DFT results

| crystal | space group | functional | result |
|---|---|---|---|
| orthorhombic Sc2GaBi | Cmcm, no. 63 | DFT-r2SCAN | Sc 3d projected DOS at the Fermi level (states/eV per Sc atom) 0.69; Ga 4s projected DOS at the Fermi level (states/eV per Ga atom) 0.008; Ga 4p projected DOS at the Fermi level (states/eV per Ga atom) 0.20; Bi 6s projected DOS at the Fermi level (states/eV per Bi atom) 0.002; Bi 6p projected DOS at the Fermi level (states/eV per Bi atom) 0.11 |
| Pd5GaP | P4/mmm | DFT-r2SCAN | Pd 4d projected DOS at the Fermi level (states/eV per Pd atom) 0.082; Ga 4s projected DOS at the Fermi level (states/eV per Ga atom) 0.038; Ga 4p projected DOS at the Fermi level (states/eV per Ga atom) 0.13; P 3p projected DOS at the Fermi level (states/eV per P atom) 0.14 |
| cubic Ta6RhAu | Pm-3, no. 200 | DFT-r2SCAN | Ta 5d projected DOS at the Fermi level (states/eV per Ta atom) 0.84; Rh 4d projected DOS at the Fermi level (states/eV per Rh atom) 0.39; Au 5d projected DOS at the Fermi level (states/eV per Au atom) 0.22 |
| monoclinic La2NiCu2 | C2/m, no. 12 | DFT-r2SCAN | La 5d projected DOS at the Fermi level (states/eV per La atom) 0.78; La 4f projected DOS at the Fermi level (states/eV per La atom) 0.074; Ni 3d projected DOS at the Fermi level (states/eV per Ni atom) 0.28; Cu 3d projected DOS at the Fermi level (states/eV per Cu atom) 0.067 |
| Zr2AuGa | P4/mmm | DFT-r2SCAN | Zr 4d projected DOS at the Fermi level (states/eV per Zr atom) 1.33; Au 5d projected DOS at the Fermi level (states/eV per Au atom) 0.12; Ga 4s projected DOS at the Fermi level (states/eV per Ga atom) 0.026; Ga 4p projected DOS at the Fermi level (states/eV per Ga atom) 0.18 |
| Mn3SiC | Cmcm | DFT-r2SCAN | Mn 3d projected DOS at the Fermi level (states/eV per Mn atom) 0.47; Si 3p projected DOS at the Fermi level (states/eV per Si atom) 0.13; C 2p projected DOS at the Fermi level (states/eV per C atom) 0.10 |
| cubic ScHf6N8 | Fm-3m, no. 225 | DFT-r2SCAN | Sc 3d projected DOS at the Fermi level (states/eV per Sc atom) 0.041; Hf 5d projected DOS at the Fermi level (states/eV per Hf atom) 0.20; N 2p projected DOS at the Fermi level (states/eV per N atom) 0.052 |
| tetragonal Ca2Pd4InGe3 | P-4m2, no. 115 | DFT-r2SCAN | Ca 3d projected DOS at the Fermi level (states/eV per Ca atom) 0.39; Pd 4d projected DOS at the Fermi level (states/eV per Pd atom) 0.27; In 5s projected DOS at the Fermi level (states/eV per In atom) 0.057; In 5p projected DOS at the Fermi level (states/eV per In atom) 0.48; Ge 4s projected DOS at the Fermi level (states/eV per Ge atom) 0.039; Ge 4p projected DOS at the Fermi level (states/eV per Ge atom) 0.55 |
| PdAu2 | C2/m | DFT-r2SCAN | Pd 4d projected DOS at the Fermi level (states/eV per Pd atom) 0.30; Au 5d projected DOS at the Fermi level (states/eV per Au atom) 0.11 |
| hexagonal ZrTiSbP | P63mc, no. 186 | DFT-r2SCAN | Zr 4d projected DOS at the Fermi level (states/eV per Zr atom) 0.42; Ti 3d projected DOS at the Fermi level (states/eV per Ti atom) 0.59; Sb 5s projected DOS at the Fermi level (states/eV per Sb atom) 0.006; Sb 5p projected DOS at the Fermi level (states/eV per Sb atom) 0.046; P 3p projected DOS at the Fermi level (states/eV per P atom) 0.024 |
| orthorhombic LaRh2In5 | Immm, no. 71 | DFT-r2SCAN | La 5d projected DOS at the Fermi level (states/eV per La atom) 0.50; La 4f projected DOS at the Fermi level (states/eV per La atom) 0.11; Rh 4d projected DOS at the Fermi level (states/eV per Rh atom) 0.52; In 5s projected DOS at the Fermi level (states/eV per In atom) 0.038; In 5p projected DOS at the Fermi level (states/eV per In atom) 0.32 |
| ZrVCo | Amm2 | DFT-r2SCAN | Zr 4d projected DOS at the Fermi level (states/eV per Zr atom) 0.55; V 3d projected DOS at the Fermi level (states/eV per V atom) 0.87; Co 3d projected DOS at the Fermi level (states/eV per Co atom) 0.68 |